DFT results

MACE-MPA-0 (machine-learned potential) predicts that IrAlO4 (P-421m) has a relative energy vs. I41md ordering of -13.49 meV/atom.